Simulation summary

compound	symmetry	functional	result
trigonal Ir2In3	#164	r2SCAN	shear modulus 54.1 GPa; Young's modulus 145 GPa; Poisson's ratio σ 0.34; ρ 12.5 g/cc; incompressibility K 149 GPa; AU 0.25
monoclinic Ca3Pd4In2	#12	r2SCAN	shear modulus 22.1 GPa; Young's modulus 59.4 GPa; Poisson's ratio σ 0.34; ρ 6.32 g/cc; incompressibility K 58.1 GPa; AU 0.51
CuAuSeS3	P21/m	r2SCAN	shear modulus 25.6 GPa; Young's modulus 64.2 GPa; Poisson's ratio σ 0.25; ρ 5.87 g/cc; incompressibility K 36.0 GPa; AU 2.3
HfCo4Ir	F-43m	r2SCAN	shear modulus 84.2 GPa; Young's modulus 224 GPa; Poisson's ratio σ 0.33; ρ 13.2 g/cc; incompressibility K 221 GPa; AU 0.00
monoclinic indium metaphosphate (InP3O9)	#9	r2SCAN+rVV10	shear modulus 36 GPa; Young's modulus 87 GPa
monoclinic C13H8Cu2N3O4	#9	r2SCAN+rVV10	shear modulus 12.1 GPa; Young's modulus 32.6 GPa; Poisson's ratio σ 0.35; ρ 2.07 g/cc; incompressibility K 27.2 GPa; AU 8.5
monoclinic HfNb3Mn8	#8	r2SCAN	shear modulus 100 GPa; Young's modulus 227 GPa; Poisson's ratio σ 0.13; ρ 8.29 g/cc; incompressibility K 103 GPa; AU 0.05
orthorhombic KGdThTe6	#44	r2SCAN	shear modulus 13 GPa; Young's modulus 34 GPa
monoclinic La4SiAsSe2	#10	r2SCAN+rVV10	shear modulus 40.3 GPa; Young's modulus 101 GPa; Poisson's ratio σ 0.25; ρ 5.80 g/cc; incompressibility K 68.8 GPa; AU 1.2
orthorhombic BaIrIn2	#63	r2SCAN	shear modulus 26.2 GPa; Young's modulus 67.2 GPa; Poisson's ratio σ 0.28; ρ 8.82 g/cc; incompressibility K 45.9 GPa; AU 1.7
trigonal CdPdSeO6	#163	r2SCAN+rVV10	shear modulus 63 GPa; Young's modulus 165 GPa
tetragonal ScZr2Cu	#139	r2SCAN	shear modulus 44.2 GPa; Young's modulus 114 GPa; Poisson's ratio σ 0.29; ρ 5.98 g/cc; incompressibility K 92.0 GPa; AU 0.64
triclinic MoSeCl	#2	r2SCAN+rVV10	shear modulus 22 GPa; Young's modulus 57 GPa
rhombohedral SrMgAu4Zn2	#166	r2SCAN	shear modulus 21.3 GPa; Young's modulus 58.0 GPa; Poisson's ratio σ 0.36; ρ 10.7 g/cc; incompressibility K 67.9 GPa; AU 2.8
CoIrSb2	P-3m1	r2SCAN	shear modulus 69.7 GPa; Young's modulus 175 GPa; Poisson's ratio σ 0.26; ρ 11.3 g/cc; incompressibility K 118 GPa; AU 0.44
tetragonal Pb9TiO11	#75	r2SCAN+rVV10	shear modulus 19.6 GPa; Young's modulus 49.4 GPa; Poisson's ratio σ 0.26; ρ 9.11 g/cc; incompressibility K 16.8 GPa; AU 11
orthorhombic NbRu4Al3	#47	r2SCAN	shear modulus 117 GPa; Young's modulus 299 GPa; Poisson's ratio σ 0.28; ρ 8.61 g/cc; incompressibility K 229 GPa; AU 0.03
cubic NiBe4Al	#216	r2SCAN	shear modulus 152 GPa; Young's modulus 341 GPa
TiPdSi	Pnma	r2SCAN	shear modulus 94.3 GPa; Young's modulus 241 GPa; Poisson's ratio σ 0.28; ρ 6.87 g/cc; incompressibility K 179 GPa; AU 0.27
cubic Pt2In2O7	#227	r2SCAN	shear modulus 110 GPa; Young's modulus 283 GPa
cubic HfZrMnCu	#216	r2SCAN	shear modulus 54.5 GPa; Young's modulus 146 GPa; Poisson's ratio σ 0.34; ρ 9.87 g/cc; incompressibility K 152 GPa; AU 0.04
cubic Ga7AlSb8	#216	r2SCAN	shear modulus 34 GPa; Young's modulus 85 GPa
tetragonal Zr2MoGe2	#127	r2SCAN	shear modulus 90.4 GPa; Young's modulus 229 GPa; Poisson's ratio σ 0.26; ρ 7.88 g/cc; incompressibility K 161 GPa; AU 0.65
trigonal CaAs2O6	#162	r2SCAN	shear modulus 73 GPa; Young's modulus 184 GPa